Q: What does AMSET without the carriers' screening of phonons (r2SCAN's bands fitted to HSE06's, with spin-orbit coupling) give for AuBiSe (space group Pca2_1)?
A: The polar optical phonon (POP) fraction of intrinsic electron scattering at 600 K is 92 %, the ratio of the maximum n-type power factor along the best axis to the worst-axis power factor at the same carrier concentration (AMSET, 600 K) is 2.1, the (S²σ)_max along the best-performing axis (n-type, T = 600 K, AMSET) is 46.2 μW/(cm K²), the electrical conductivity σ calculated with AMSET for 10¹⁹ cm⁻³ electron doping at 600 K is 294 S/cm and the AMSET-calculated mobility at 600 K for an electron concentration of 10¹⁹ cm⁻³ is 175 cm2/V·s.